Computed values

| crystal | symmetry | theory | result |
|---|---|---|---|
| cubic NaTaO3 | Pm-3m | DFT-LDA | volume of the unit cell (Z = 1) 60.20 Å³; volume per atom 12.04 Å³ |
| rhombohedral LiNiCo$_3$O$_8$ | R$\bar{3}$m, No. 166 | r²SCAN | volume of the unit cell (hexagonal axes) 392.0 Å³; number of formula units Z 3 |
| triclinic C$_6$H$_6$B$_2$F$_2$O$_4$ | P$\bar{1}$, No. 2 | rVV10 | volume of the unit cell 183.3 Å³; number of formula units Z 1; volume per atom 9.166 Å³ |
| cubic Cs$_2$NiF$_6$ | Fm$\bar{3}$m, No. 225 | r²SCAN | volume of the unit cell (36 atoms) 699.0 Å³ |
| tetragonal Au$_5$NiAs | P4/mmm, No. 123 | r2SCAN+rVV10 | volume of the unit cell (7 atoms) 122.1 Å³; volume per atom 17.44 Å³ |
| orthorhombic CuSe$_2$ | - | PET-OMat-S (machine-learned potential) | volume of the unit cell 119.2 Å³; number of formula units Z 2 |
| monoclinic Ti$_3$MoCo$_2$Si$_2$Ge | Pm, No. 6 | r2SCAN+rVV10 | volume of the unit cell 122.4 Å³; number of atoms in the cell 9 |
| tetragonal TiRh$_4$Al$_3$ | P4/mmm, No. 123 | r²SCAN | volume of the unit cell 108.9 Å³; number of formula units Z 1 |
| cubic CdZnAl$_4$O$_8$ | F$\bar{4}$3m, No. 216 | DFT-LDA | volume of the unit cell 546.5 Å³; number of formula units Z 4 |
| 1T-WTe$_2$ | P$\bar{3}$m1, No. 164 | rVV10 | volume of the unit cell (3 atoms) 80.35 Å³; volume per atom 26.78 Å³ |
| trigonal OsSe$_6$ | P$\bar{3}$, No. 147 | r2SCAN+rVV10 | volume of the unit cell (28 atoms) 658.8 Å³ |
| cubic MgIrSb | F$\bar{4}$3m, No. 216 | r²SCAN | volume of the unit cell (12 atoms) 240.4 Å³; volume per atom 20.03 Å³ |